Formula  Space group  System  Method  Result
La2AgC  Cmcm, orthorhombic  -  r2SCAN  E_above_hull 45 meV atom⁻¹; cohesive energy per atom 4.82 eV atom⁻¹; density of states at the Fermi energy 0.55 per eV per atom; unrenormalised electronic heat capacity coefficient 5.20 mJ/(mol K²); density ρ 6.84 g/cm³
YZn4Si2  Cmmm  -  r2SCAN  E_above_hull 91 meV atom⁻¹; cohesive energy per atom 3.02 eV atom⁻¹; density of states at the Fermi energy 0.25 per eV per atom; unrenormalised electronic heat capacity coefficient 4.06 mJ/(mol K²); density ρ 5.88 g/cm³
ordered Mg0.5Zn0.5TiO3  R3, rhombohedral  -  r2SCAN  lattice vibrational entropy at 50 K 3.0 J/(mol K); lattice vibrational entropy at 100 K 15.0 J/(mol K); lattice vibrational entropy at 200 K 50.0 J/(mol K); lattice vibrational entropy at 298 K 83.0 J/(mol K); lattice vibrational entropy at 600 K 157.0 J/(mol K); lattice vibrational entropy at 1000 K 217.5 J/(mol K)
La2CoIr3B4C2  P-4m2, tetragonal  -  PBEsol+DMFT  Sommerfeld parameter γ 17.28 mJ/(mol K²)
BaIn2Sb  P4mm  -  r²SCAN+rVV10  E_above_hull 77 meV atom⁻¹; cohesive energy per atom 3.22 eV atom⁻¹; density of states at the Fermi energy 0.22 per eV per atom; unrenormalised electronic heat capacity coefficient 2.12 mJ/(mol K²); density ρ 6.12 g/cm³; formation energy with SOC -0.641 eV atom⁻¹
NaNb3O8  Ibam, orthorhombic  -  r2SCAN  lattice vibrational entropy at 50 K 12 J/(mol K); lattice vibrational entropy at 100 K 50 J/(mol K); lattice vibrational entropy at 200 K 143 J/(mol K); lattice vibrational entropy at 298 K 223 J/(mol K); lattice vibrational entropy at 600 K 401 J/(mol K); lattice vibrational entropy at 1000 K 546 J/(mol K)
Zr2Au3Ga  Fmmm, orthorhombic  -  r2SCAN  E_above_hull 43 meV atom⁻¹; cohesive energy per atom 4.70 eV atom⁻¹; density of states at the Fermi energy 0.48 per eV per atom; unrenormalised electronic heat capacity coefficient 6.78 mJ/(mol K²); density ρ 12.79 g/cm³; formation energy with SOC -0.649 eV atom⁻¹
CePa4O10  I4/mmm  -  r2SCAN  E_above_hull 18 meV atom⁻¹; cohesive energy per atom 7.74 eV atom⁻¹; density of states at the Fermi energy 0.63 per eV per atom; unrenormalised electronic heat capacity coefficient 22.2 mJ/(mol K²); density ρ 9.98 g/cm³; formation energy with SOC -3.907 eV atom⁻¹
FeIrPt2  Cmmm, orthorhombic  -  r2SCAN  E_above_hull 70 meV atom⁻¹; cohesive energy per atom 5.96 eV atom⁻¹; density of states at the Fermi energy 0.77 per eV per atom; unrenormalised electronic heat capacity coefficient 7.28 mJ/(mol K²); density ρ 18.4 g/cm³; formation energy with SOC -0.161 eV atom⁻¹
Pd2Ag6Au3  P-1, triclinic  -  r2SCAN  E_above_hull 9 meV atom⁻¹; cohesive energy per atom 3.34 eV atom⁻¹; density of states at the Fermi energy 0.28 per eV per atom; unrenormalised electronic heat capacity coefficient 7.3 mJ/(mol K²); density ρ 13.01 g/cm³; formation energy with SOC -0.095 eV atom⁻¹
FeCo5Ge3  P63/mcm, hexagonal  -  r2SCAN  E_above_hull 145 meV atom⁻¹; cohesive energy per atom 4.43 eV atom⁻¹; density of states at the Fermi energy 0.48 per eV per atom; unrenormalised electronic heat capacity coefficient 10.08 mJ/(mol K²); density ρ 9.01 g/cm³
TlBiSe2  R-3m, rhombohedral  -  r²SCAN+rVV10  Cv(50 K) 62.0 J/(mol K); Cv(100 K) 86.8 J/(mol K); Cv(200 K) 96.0 J/(mol K); Cv(298 K) 98.0 J/(mol K); Cv(600 K) 99.2 J/(mol K); Cv(1000 K) 99.6 J/(mol K)
TiV2Mo2  Cmcm  -  r2SCAN  E_above_hull 45 meV atom⁻¹; cohesive energy per atom 5.13 eV atom⁻¹; density of states at the Fermi energy 0.99 per eV per atom; unrenormalised electronic heat capacity coefficient 11.70 mJ/(mol K²); density ρ 7.71 g/cm³
FeB-type HfB  Pnma, orthorhombic  -  PBEsol  min. optical phonon freq. at Γ (imag. as negative) 125.0 cm⁻¹; orientation-averaged linear thermal expansion coefficient αL(300 K) 5.612 ppm/°C; macroscopic Grüneisen parameter at 300 K 1.346; Cp at 300 K 39.92 J/(mol K); standard entropy at 298.15 K 43.76 J/(mol K)
CaHgSn  P63mc, hexagonal  -  r2SCAN  E_above_hull 0.0 meV atom⁻¹; cohesive energy per atom 2.54 eV atom⁻¹; density of states at the Fermi energy 0.12 per eV per atom; unrenormalised electronic heat capacity coefficient 0.81 mJ/(mol K²); density ρ 7.55 g/cm³; formation energy with SOC -0.640 eV atom⁻¹
TiGaAl2  P4/mmm  -  r2SCAN  E_above_hull 48 meV atom⁻¹; cohesive energy per atom 4.07 eV atom⁻¹; density of states at the Fermi energy 0.56 per eV per atom; unrenormalised electronic heat capacity coefficient 5.32 mJ/(mol K²); density ρ 4.66 g/cm³
Ni3Co  P63/mmc, hexagonal  +2.4% (0001) biaxial strain  PBEsol+DMFT  Sommerfeld parameter γ 98.28 mJ/(mol K²)
Sc8PSe3S3  R-3m, rhombohedral  -  r2SCAN  E_above_hull 39 meV atom⁻¹; cohesive energy per atom 5.29 eV atom⁻¹; density of states at the Fermi energy 0.46 per eV per atom; unrenormalised electronic heat capacity coefficient 16.2 mJ/(mol K²); density ρ 4.03 g/cm³
YScAu2Ge2  P3m1  -  r2SCAN  E_above_hull 3 meV atom⁻¹; cohesive energy per atom 4.64 eV atom⁻¹; density of states at the Fermi energy 0.14 per eV per atom; unrenormalised electronic heat capacity coefficient 1.98 mJ/(mol K²); density ρ 9.42 g/cm³; formation energy with SOC -0.873 eV atom⁻¹
C15 HfCo2  -  -  r2SCAN  lattice vibrational entropy at 50 K 9.0 J/(mol K); lattice vibrational entropy at 100 K 30.3 J/(mol K); lattice vibrational entropy at 200 K 68.7 J/(mol K); lattice vibrational entropy at 298 K 95.7 J/(mol K); lattice vibrational entropy at 600 K 145.8 J/(mol K); lattice vibrational entropy at 1000 K 183.6 J/(mol K)
ordered InP0.4As0.4Sb0.2  Imm2, orthorhombic  -  PET-OMAD-S (machine-learned potential)  min. optical phonon freq. at Γ (imag. as negative) 35.53 cm⁻¹; orientation-averaged linear thermal expansion coefficient αL(300 K) 3.770 ppm/°C; macroscopic Grüneisen parameter at 300 K 0.446; Cp at 300 K 47.00 J/(mol K); standard entropy at 298.15 K 77.04 J/(mol K)
La3ZnGe3  Imm2, orthorhombic  -  r2SCAN  E_above_hull 37 meV atom⁻¹; cohesive energy per atom 4.40 eV atom⁻¹; density of states at the Fermi energy 0.44 per eV per atom; unrenormalised electronic heat capacity coefficient 7.28 mJ/(mol K²); density ρ 6.52 g/cm³
ZrPd8  I4/mmm, tetragonal  -  PBEsol+DMFT  Sommerfeld parameter γ 13.995 mJ/(mol K²)
Ag2IrGa  P4mm, tetragonal  -  PET-MAD, harmonic, on a structure that the potential relaxed and DFT didn't  MLIP ratio of the top to the bottom of the first phonon gap (1 if gapless) 1; ZPE (MLIP) 22.7 meV atom⁻¹; vibrational contribution to the entropy at T = 298 K (ML potential) 164.8 J/(mol K)